DFT results

Formula  Space group  Theory  Result
TiAg5Hg  Pmma  r2SCAN  unit-cell volume 497.3 Å³; number of atoms in the cell 28
monoclinic Cr2 K1 O5 Rb3  C2/c, monoclinic  PBE+U  unit-cell volume (44 atoms) 909.5 Å³
TaWMo2  Fm-3m  PET-OMAD-S (machine-learned potential)  unit-cell volume (16 atoms) 254.0 Å³
cubic Ba2 O6 Sn1 Ti1  Fm$\bar{3}$m, cubic  PET-OMat-S (machine-learned potential)  unit-cell volume (Z = 4) 555.9 Å³; volume per atom 13.90 Å³
tetragonal Se1 Ta2  P4/nmm, tetragonal  r²SCAN+D3(BJ)  unit-cell volume 112.3 Å³; number of atoms in the cell 6
Ba2Rh12Si7  P-6  r2SCAN  unit-cell volume (Z = 1) 326.6 Å³
tetragonal Be1 Se2 Zn1  P$\bar{4}$m2, tetragonal  PET-OMAD-S (machine-learned potential)  unit-cell volume 78.06 Å³; number of atoms in the cell 4; volume per atom 19.52 Å³
rhombohedral S5 Se3 Zr4  R3m, rhombohedral  r²SCAN+rVV10  unit-cell volume (hexagonal axes) 878.4 Å³; number of atoms in the cell 36
cubic Rh1 Ru1 Zr2  Fm$\bar{3}$m, cubic  PBEsol  unit-cell volume 272.8 Å³; number of atoms in the cell 16
monoclinic C8 Mo1 Nb2 Ta5  Pm, monoclinic  PBEsol  unit-cell volume (Z = 1) 178.7 Å³; volume per atom 11.17 Å³
tetragonal Cs1 Mg2 Rb1 Sb2  P4mm, tetragonal  PBEsol+D3(BJ)  unit-cell volume 194.9 Å³; number of formula units Z 1; volume per atom 32.49 Å³
rhombohedral As2 Bi1 H3 Sr3 Zn3  R3, rhombohedral  mBEEF  unit-cell volume (hexagonal axes, Z = 3) 732.3 Å³
monoclinic Hf1 N4 Na2 U1  P2/m, monoclinic  r2SCAN  unit-cell volume 109.8 Å³; number of formula units Z 1; volume per atom 13.73 Å³
cubic Ta1 Ti1  Pm$\bar{3}$m, cubic  rev-vdW-DF2  unit-cell volume (Z = 1) 34.47 Å³
triclinic H3 O9 P5  P$\bar{1}$, triclinic  r2SCAN  unit-cell volume 1107 Å³; number of formula units Z 4; volume per atom 16.28 Å³
Cs4CoFe3O8  P1  r²SCAN+U  unit-cell volume (Z = 1) 297.4 Å³; volume per atom 18.59 Å³
Na2O2  P63/mmc  r2SCAN  unit-cell volume 97.60 Å³; number of atoms in the cell 8
monoclinic Cd1 Mg4 S6 Sn1  P2/m, monoclinic  BLYP  unit-cell volume 245.9 Å³; number of formula units Z 1; volume per atom 20.49 Å³
cubic C1 Ru4  Pm$\bar{3}$m, cubic  r2SCAN  unit-cell volume 62.80 Å³; number of atoms in the cell 5
tetragonal Cu6 Mo1 Zn1  P4/mmm, tetragonal  PBEsol  unit-cell volume 97.54 Å³; number of formula units Z 1
hexagonal Ga3 Ni1 Ru2 Zr3  P$\bar{6}$2m, hexagonal  PBEsol  unit-cell volume (Z = 1) 144.8 Å³; volume per atom 16.08 Å³
hexagonal Ag1 Bi1 Cd1  P6$_{3}$mc, hexagonal  HSE06  unit-cell volume 154.2 Å³; number of atoms in the cell 6
Y2VAsO8  I-4m2  PBEsol  unit-cell volume (24 atoms) 316.0 Å³
orthorhombic Au2 Ca8 Rh3  Cmmm, orthorhombic  r2SCAN  unit-cell volume (Z = 2) 686.4 Å³
hexagonal Ag1 Pt1 Zn6  P$\bar{6}$m2, hexagonal  PET-OMAD-S (machine-learned potential)  unit-cell volume 112.3 Å³; number of formula units Z 1
orthorhombic Ca1 Ge4 Mg2 Sr1 Zn2  C222, orthorhombic  PET-OMAD-S (machine-learned potential)  unit-cell volume 413.2 Å³; number of atoms in the cell 20
monoclinic Ag1 Al1 Au1 Hg1 Sc4  C2/m, monoclinic  HSE06  unit-cell volume (32 atoms) 649.0 Å³; volume per atom 20.28 Å³
triclinic Mg2 O6 Ta1 Ti1  P1, triclinic  r²SCAN+U  unit-cell volume 108.3 Å³; number of formula units Z 1
monoclinic La1 Na2 S2 Sb1 Te2  P2/m, monoclinic  HSE06  unit-cell volume (8 atoms) 234.1 Å³
tetragonal tin monoxide  -  PBE+D3(BJ)  unit-cell volume (Z = 2) 69.56 Å³
orthorhombic Al6 Co2 Cu1 Ni1 Rh2  Pmm2, orthorhombic  MACE-MPA-0 (machine-learned potential)  unit-cell volume 151.2 Å³; number of atoms in the cell 12
RbIrSbO6  P312  r2SCAN  unit-cell volume 151.9 Å³; number of atoms in the cell 9; volume per atom 16.88 Å³